At the r2SCAN+U level, Rb2NaPuCl6 in P21/c shows an other spins edge below the valence band top of 1.93 eV and an other spins edge above the conduction band bottom of 1.68 eV.
At the r2SCAN meta-GGA level, YPtSi in Pnma (remark: metallic, and in good metals electrons carry most of the heat) shows a bulk over shear modulus of 2.05, a longitudinal sound speed of 4.98 km/s, a transverse sound speed of 2.71 km/s, a mean sound speed of 3.02 km/s, a Debye temperature of 339 K and a minimum lattice thermal conductivity of 0.82 W/(m K).
According to r2SCAN meta-GGA, LaIrAl3 in I4mm (cell parameters taken from LaIrGa3) has a lowest optical phonon at the zone centre (negative if imaginary) of 70.96 cm⁻¹.
At the r2SCAN meta-GGA level, La3NiIr2Sn3 in P-62m shows a permittivity at 633 nm (ε1) of 3.0 and a permittivity at 633 nm (ε2) of 20.